DFT results

[r²SCAN] Sc2Se3 (Fddd): volume of the conventional unit cell = 1940 Å³, number of atoms in the cell = 80
[PET-OMat-S (machine-learned potential)] Ni3Fe2Mn (P2/m): volume of the conventional unit cell = 68.46 Å³, number of atoms in the cell = 6, volume per atom = 11.41 Å³
[LDA] B32 CdLi: volume of the conventional unit cell (16 atoms) = 267.9 Å³
[MACE-MPA-0 (machine-learned potential)] MoW (Cmme): volume of the conventional unit cell = 126.9 Å³, number of formula units Z = 4, volume per atom = 15.86 Å³